Calculated properties

Ba2PtSn in P21/m; r²SCAN; states at Fermi level with spin-orbit coupling: 0.11 per eV per atom
Al2LaPdPt2 in #164; r²SCAN; states at Fermi level with spin-orbit coupling: 0.42 per eV per atom
F8Hg2Rb in #2; r²SCAN; states at Fermi level with spin-orbit coupling: 0.38 per eV per atom
B6Hf2Nb in #191; r²SCAN; states at Fermi level with spin-orbit coupling: 0.21 per eV per atom; cohesive energy with spin-orbit coupling: 7.13 eV/atom
Sn3Sr2 in #127; r²SCAN; states at Fermi level with spin-orbit coupling: 0.47 per eV per atom
Mn4NbW in #216; r²SCAN; states at Fermi level with spin-orbit coupling: 1.17 per eV per atom; cohesive energy with spin-orbit coupling: 4.40 eV/atom
Ba3Sb2F in Cmcm; r2SCAN+rVV10; states at Fermi level with spin-orbit coupling: 0.28 per eV per atom
Zr6IrSb2 in P-62m; r²SCAN; states at Fermi level with spin-orbit coupling: 0.62 per eV per atom
AlGa2Ta5 in #140; r²SCAN; states at Fermi level with spin-orbit coupling: 0.52 per eV per atom
HfSn4Ti6 in #166; r²SCAN; states at Fermi level with spin-orbit coupling: 0.60 per eV per atom
Sr2Pd3AuZn4 in P-4m2; r²SCAN; states at Fermi level with spin-orbit coupling: 0.36 per eV per atom
LaTe8Y6 in #225; r2SCAN+rVV10; states at Fermi level with spin-orbit coupling: 0.39 per eV per atom
Ir3P2Sr in #12; r²SCAN; states at Fermi level with spin-orbit coupling: 0.37 per eV per atom
Al4IrPdSr2 in #38; r²SCAN; states at Fermi level with spin-orbit coupling: 0.45 per eV per atom
C3Hf4P in #166; r²SCAN; states at Fermi level with spin-orbit coupling: 0.13 per eV per atom; cohesive energy with spin-orbit coupling: 7.44 eV/atom
LaNi4Pt in #65; r²SCAN; states at Fermi level with spin-orbit coupling: 0.68 per eV per atom; cohesive energy with spin-orbit coupling: 4.99 eV/atom
CSe2Ta2 in #164; r2SCAN+rVV10; states at Fermi level with spin-orbit coupling: 0.17 per eV per atom
BiMg5Y6 in #71; r²SCAN; states at Fermi level with spin-orbit coupling: 0.69 per eV per atom
EuInPt in #62; r²SCAN; states at Fermi level with spin-orbit coupling: 1.07 per eV per atom
tellurium in #221; r2SCAN+rVV10; states at Fermi level with spin-orbit coupling: 0.54 per eV per atom
Fe3Pt in Immm; r²SCAN; states at Fermi level with spin-orbit coupling: 0.61 per eV per atom; cohesive energy with spin-orbit coupling: 4.91 eV/atom
PtSbSe in P213; r²SCAN; states at Fermi level with spin-orbit coupling: 0.46 per eV per atom
AcAlPd4 in #65; r²SCAN; states at Fermi level with spin-orbit coupling: 0.25 per eV per atom
RbCuZrTe2S in Cmcm; r2SCAN+rVV10; states at Fermi level with spin-orbit coupling: 0.03 per eV per atom